Computed values

Task: estimate the PBEsol result for AlMoPt6 (P4/mmm, #123).
Answer: elastic modulus C33 370.5 GPa, elastic modulus C44 118.3 GPa, VRH Poisson's ratio 0.332, longitudinal sound velocity vl (polycrystalline) 4.734 km/s, shear sound speed (polycrystalline) 2.375 km/s and Debye temperature from elastic wave velocities 322.8 K

Task: estimate the r2SCAN result for HgPt2S3 (P-3m1, #164).
Answer: ρ_calc 9.80 g/cm3, ΔE vs. competing phases -1 meV atom⁻¹, cohesion energy 3.89 eV/atom and N(EF) 0.10 per eV per atom

Q: What does r²SCAN+rVV10 give for La3Sb2Te (P-3m1, #164)?
A: The volume-specific absorption cross-section σ_abs/V of a small sphere in H₂O (400–700 nm) is 11 μm²/μm³ and the volume-specific absorption cross-section σ_abs/V of a small sphere in H₂O (700–1350 nm) is 6.2 μm²/μm³.

Q: What does r²SCAN+rVV10 with HSE06 band edges give for SnSe2 on WSeS (remark: this method failed a lab check: barrier for holes)?
A: The VBO (WSeS relative to SnSe2) is 0.597 eV.

Task: estimate the r2SCAN result for Zr3Pt12Ga (P4/mmm, #123).
Answer: average Bader volume of Zr 11.4 Å^3, average Bader volume of Pt 17.5 Å^3 and average Bader volume of Ga 10.8 Å^3

Q: What does HSE06 give for C11H16ClNO2 (P-1, #2)?
A: The computed min. direct gap is 4.42 eV and the computed band gap with SOC is 4.41 eV.

Q: What does r²SCAN+U give for ZnMn2O4 (I41/a, #88)?
A: The average Bader volume of Zn is 10.8 Å^3, the average Bader volume of Mn is 7.8 Å^3 and the average Bader volume of O is 12.2 Å^3.

Task: estimate the r²SCAN+rVV10 result for TlRuOCl4 (C2/m).
Answer: largest sphere-integrated spin magnetic moment 0.71 μ_B

Task: estimate the r²SCAN+U+rVV10 result for CsMn4Cl9 (I41/a, #88) (T = 300 K).
Answer: median heat-carrier MFP 20 nm, median group velocity vg of the heat carriers 1.9 km/s and median relaxation time of heat-carrying phonons 9.2 ps

Q: What does r2SCAN give for Li3AmS3 (R-3, #148)?
A: The g(EF) is 0.21 per eV per atom.

Task: estimate the PBEsol result for Al8PAs3Sb4 (R3m).
Answer: heat of formation -0.25 eV/atom

Task: estimate the HSE06 result for Ag4Bi2O5 (Pnna).
Answer: heat of formation -0.53 eV/atom